Computed values

| Compound | Symmetry | Case | Method | Formation energy with Fermi level at valence band top (charge +1) [eV] | Formation energy with Fermi level at valence band top (charge 0) [eV] | Formation energy with Fermi level at valence band top (charge -1) [eV] |
|---|---|---|---|---|---|---|
| CdGa₄P₄S | R3m | O_P, 3a site (0, 0, 0.05), most favorable growth conditions for the defect | r²SCAN with HSE06 band edges | 0.96 | 2.24 | 3.54 |